Simulation summary

Task: estimate the r²SCAN+U result for Mn2(AsO4)(OH) (space group Pnnm).
Answer: bulk modulus 74 GPa

Task: estimate the the study of doping limits (r²SCAN+rVV10, against HSE06's band edges) result for Bi3Ga2IrO9 (space group P-3).
Answer: n-type doping limit below the conduction-band bottom 1.06 eV

Q: What does DFT (r2SCAN) give for Zr2Cu2Ga3 (space group Cmcm)?
A: The unscreened plasma energy of free electrons is 2.84 eV, the least unscreened plasma energy over polarisations is 2.19 eV, the lowest plasmon is 15.59 eV, the sunlight absorbed by an opaque piece is 45 %, the daylight through a 10 nm film is 25 % and the width of hyperbolic range is 0.00 eV.

Task: estimate the r²SCAN with HSE06 band edges result for Dy on Ba's site in Ba2GaNbO6 (space group Fm-3m) (remark: further charges may be stable; 4f levels left out).
Answer: transition level above valence band (+1/0) 4.02 eV and transition level below conduction band (+1/0) 0.79 eV

Task: estimate the DFT (r2SCAN) result for BaCrS2 (space group P4/nmm) (at 300 K).
Answer: lattice thermal conductivity 3.2 W/(m K), isotopically pure lattice thermal conductivity 3.3 W/(m K), lattice thermal conductivity in 100 nm grains 2.5 W/(m K), lattice thermal diffusivity 2.0 mm²/s, isochoric heat capacity 1.59 MJ/(m³ K) and heat capacity weighted anharmonic linewidth percent of frequency 2.2

Q: What does r²SCAN+U give for Sr8Fe2Ru2O13 (space group C2/m) (evaluated at temperature T = 300 K)?
A: The frequency below which heat is carried in 100 nm grains (50%) is 69 cm-1 and the frequency below which heat is carried in 100 nm grains (90%) is 214 cm-1.

Q: What does DFT (r2SCAN) give for InAl2P3 (space group Cc) (at 300 K)?
A: The lattice thermal conductivity (a) is 25 W/(m K), the lattice thermal conductivity (b) is 22 W/(m K) and the lattice thermal conductivity (c) is 26 W/(m K).

Q: What does DFT (r2SCAN) give for the (211) surface of BeAl2O4 (space group Pnma) (remark: may be polar)?
A: The surface energy is 2.29 J/m2.

Task: estimate the DFT (r2SCAN) result for amorphous Zr3B2 (remark: a learned potential made the glass).
Answer: density 6.033 g/cm³ and formation energy -0.329 eV/atom

Q: What does r²SCAN shifted to the HSE06 gap give for NaCu(CO3)2 (space group R-3)?
A: The refractive index at 589 nm (across c) is 4.17 and the refractive index at 589 nm (along c) is 2.37.

Q: What does r²SCAN+rVV10 give for ZnMnSe2 (space group Pmn2_1)?
A: The magnetic moment is 0.00 μB/atom.

Task: estimate the DFT (r2SCAN) result for the point defect V_{Ga}[0] in manganese gallium selenide (space group I-4) (Ga-rich chemical potentials).
Answer: formation energy 3.49 eV